Computed values

Fr2CuAsBr6 (Fm-3m, cubic) by HSE06 → calculated direct gap Eg^dir 2.34 eV, calculated SOC-corrected band gap 1.01 eV, calculated spin-orbit-corrected direct band-gap energy 2.20 eV
Mg4Hf4V3N11 (C2/m, monoclinic), double counting: fixed, bands: pbesol, kelvin: 600 by PBEsol+DMFT at 600 K with a fixed double counting → magnetic-ion character at the poorer band edge in DMFT, set to 0 if gapless or if a wide band determines the gap 0.00 %